LiYF4 (I41/a): calculated and measured properties

Young's modulus. Calculations give 84.2 GPa with vdW-DF3-opt2, 86.5 GPa with DFT (PBEsol), 88.5 GPa with rVV10, 91.6 GPa with SCAN, 93.5 GPa with PBE0, 89.3 GPa with r²SCAN+D3, 86.5 GPa with rev-vdW-DF2, 86.7 GPa with BLYP, 90 GPa with r2SCAN meta-GGA, 94.1 GPa with HSEsol, 93 GPa with HSE06 hybrid DFT, 90.4 GPa with DFT-LDA, 85.8 GPa with DFT (PBE) and 89 GPa with r²SCAN+rVV10. Measurements give 75 GPa.

Lattice constant c. Calculations give 10.82 Å with DFT (PBE), 10.74 Å with HSE06 hybrid DFT, 10.91 Å with BLYP, 10.93 Å with revPBE, 10.82 Å with B3LYP, 10.71 Å with r²SCAN+D4, 10.81 Å with revPBE+D3, 10.77 Å with PBE+D3, 10.54 Å with DFT-LDA, 10.98 Å with RPBE, 10.67 Å with DFT (PBEsol), 10.77 Å with rev-vdW-DF2, 10.74 Å with PBE0 and 10.76 Å with optB86b-vdW. Measurements give 10.736 Å (scheelite, single crystal) and 10.74 Å (scheelite type).

Band gap. Calculations give 13.05 eV with evGW0, 8.89 eV with r²SCAN+rVV10, 14.24 eV with QSGW with the vertex, 10.33 eV with HSE06 hybrid DFT, 7.64 eV with rVV10, 8.46 eV with MS2, 7.82 eV with DFT-LDA, 8.93 eV with r²SCAN+SOC, 14.76 eV with QSGW, on the r²SCAN structure, 13.05 eV with evGW0, on the r²SCAN structure, 7.99 eV with DFT (PBEsol), 7.94 eV with DFT (PBE), 8.92 eV with r²SCAN with spin-orbit coupling, on the r²SCAN structure and 12.51 eV with GW (G0W0 from r²SCAN). In the lab it is 10.5 eV and 10.3 eV (scheelite, single crystal).